orthorhombic tungsten hemiboride (Cmcm, no. 63) | r2SCAN | magnetic moment: 0.0 μ_B/atom
rhombohedral AgSnTeSe (R-3m, no. 166) | r²SCAN+rVV10 | tellurium 5s band centre (filled states only, Fermi level at zero): -11.06 eV | number of 5p electrons per tellurium atom in filled states: 4.2 | tellurium 5p band centre (filled states only, Fermi level at zero): -2.52 eV | number of 4p electrons per selenium atom in filled states: 4.7 | selenium 4p band centre (filled states only, Fermi level at zero): -3.31 eV